DFT results

## Pt$_{5}$Pd$_{5}$Zr$_{2}$ (C2/m)
r2SCAN results
average interband ε₂ between 800 and 2500 nm: 46

## AlNiCo$_{3}$Si$_{3}$(1 0 2) (P2$_{1}$), no spin
r2SCAN results
specific surface energy: 2.24 J m-2